Calculated properties

Calculations on Pb6S3SeTe2 in C2/m, monoclinic with DFT (PBEsol) yield a unit-cell volume (24 atoms) of 685.4 Å³ and a volume per atom of 28.56 Å³.

With vdW-DF2, we obtain for CdCoO2 in P4/mmm, tetragonal a unit cell volume (4 atoms) of 50.82 Å³.

Calculations on YSbSe4 in P-3m1, trigonal with r²SCAN+rVV10 yield a cell volume V (Z = 1) of 157.0 Å³.

Calculations on AlInGa2S4Se2 in P1, triclinic with hybrid DFT (HSE06) yield a conventional cell volume of 243.9 Å³ and a number of atoms in the cell of 10.

With r²SCAN+D4, we obtain for S8O in Cmc2_1, orthorhombic a conventional cell volume of 935.3 Å³, a number of formula units Z of 4 and a volume per atom of 25.98 Å³.

With AM05, we obtain for TiCo2Ni in P4/mmm a volume of the unit cell (4 atoms) of 44.01 Å³.

With DFT (r2SCAN), we obtain for Sc4GeAs3 in Cmmm, orthorhombic a unit-cell volume (16 atoms) of 329.9 Å³.

Calculations on L12 Pt3Al with MEAM (force field) yield a unit-cell volume of 57.94 Å³, a number of atoms in the cell of 4 and a volume per atom of 14.48 Å³.

With r²SCAN+rVV10, we obtain for LiSrVO4 in Cc, monoclinic a unit cell volume of 377.2 Å³ and a number of formula units Z of 4.

With RPBE, we obtain for L12 Pd3Sn a volume of the conventional unit cell (4 atoms) of 67.48 Å³ and a volume per atom of 16.87 Å³.

With DFT (r2SCAN), we obtain for MnSn2 in I4/mcm, tetragonal a unit cell volume (Z = 4) of 252.8 Å³.

With r²SCAN+rVV10, we obtain for NbSe3 in P2_1/m, monoclinic a unit-cell volume (24 atoms) of 522.0 Å³.

Calculations on In4AsN3 in P-43m, cubic with DFT (PBE) yield a unit cell volume (8 atoms) of 151.8 Å³.

With DFT (r2SCAN), we obtain for Na4Mg2Zn2SbAs3 in Fmm2, orthorhombic a cell volume of 1095 Å³, a number of formula units Z of 4 and a volume per atom of 22.81 Å³.

With MACE-MPA-0 (machine-learned potential), we obtain for InGaZnO4 in R3m, rhombohedral a cell volume V (hexagonal axes, Z = 3) of 256.4 Å³.

With DFT (r2SCAN), we obtain for NbO(AsO4) in Pnma a volume of the unit cell (28 atoms) of 443.0 Å³.